{"compound": "trigonal Cl6Cs2Th", "space_group": "P-3m1", "method": "GGA-PBE", "total magnetic moment [μB/formula unit]": 0.00}
{"compound": "NaTaS5", "space_group": "P21/c", "method": "r2SCANh", "total moment μ_tot [μB per formula unit]": 0.00}
{"compound": "trigonal Re2S7SeTa2", "space_group": "P3m1", "method": "HSE06+D3(BJ)", "remark": "another spin order may be lower", "magnetic moment per formula unit [μB]": 3.09}
{"compound": "CsNaCd2I6", "space_group": "C2", "method": "HSE", "net moment per formula unit [μB]": 0.00}
{"compound": "monoclinic GeIr4Sb3", "space_group": "P2_1/m", "method": "r²SCAN", "magnetic moment [μB per formula unit]": 0.00}
{"compound": "CdMnGe", "space_group": "P4/nmm", "method": "HSE", "total moment μ_tot [μB per formula unit]": 0.00}
{"compound": "full-Heusler Co2GeMn", "method": "RPBE", "magnetic moment [μB per formula unit]": 5.0}
{"compound": "orthorhombic CsIrO6Ta", "space_group": "Imma", "method": "r²SCAN", "net moment per formula unit [μB]": 0.00}
{"compound": "monoclinic Co3Fe2Mn", "space_group": "P2/m", "method": "rVV10+SOC", "remark": "another spin order may be lower", "total moment μ_tot [μB per formula unit]": 4.44}
{"compound": "orthorhombic Cu2LiMn6Te9", "space_group": "Imm2", "method": "r²SCAN", "magnetic moment per formula unit [μB]": 27.0}
{"compound": "monoclinic CLiMgNa2O7P", "space_group": "P2_1/m", "method": "r2SCAN+U", "total spin moment per formula unit [μB]": 0.00}
{"compound": "MnFeNi4Cu2N2", "space_group": "I4/mmm", "method": "optB86b-vdW", "remark": "not the ground state", "net magnetic moment [μB/formula unit]": 6.69}
{"compound": "trigonal GdK2O8RbV2", "space_group": "P-3m1", "method": "r²SCAN", "magnetic moment per formula unit [μB]": 7.0}
{"compound": "TiSTe", "space_group": "P-6m2", "method": "r2SCAN+D3(BJ)", "magnetic moment [μB per formula unit]": 0.06}
{"compound": "cubic Fe13Ge3", "space_group": "Pm-3m", "method": "HSEsol", "total magnetic moment per formula unit [μB]": 36.78}
{"compound": "ZrSbO3F3", "space_group": "R3", "method": "r²SCAN", "net magnetic moment per f.u. [μB]": 0.00}
{"compound": "tetragonal FePt6Zn", "space_group": "P4/mmm", "method": "r²SCAN", "magnetic moment [μB per formula unit]": 4.83}
{"compound": "rhombohedral CNb2Se2", "space_group": "R-3m", "method": "r2SCAN+D4", "total magnetic moment [μB per formula unit]": 0.00}
{"compound": "orthorhombic CoNi3Pt2Ru", "space_group": "Imm2", "method": "GGA-PBEsol", "remark": "another spin order may be lower", "magnetic moment [μB per formula unit]": 3.65}
{"compound": "monoclinic Bi4Ga5O18Rh3", "space_group": "P2", "method": "r²SCAN", "magnetic moment [μB per formula unit]": 0.00}
{"compound": "monoclinic Cr2S4Zr", "space_group": "C2/m", "method": "GGA-PBEsol", "total magnetic moment [μB per formula unit]": 5.94}
{"compound": "trigonal Br6HgKMn", "space_group": "P-31c", "method": "r2SCAN+U+rVV10", "magnetic moment [μB/formula unit]": 4.00}
{"compound": "monoclinic CeO4P", "space_group": "P2_1/c", "method": "LDA", "total spin moment [μB/formula unit]": 1.00}
{"compound": "CsDy2Cu3S5", "space_group": "Cmcm", "method": "r²SCAN", "remark": "4f moments left out", "net moment per formula unit [μB]": 0.00}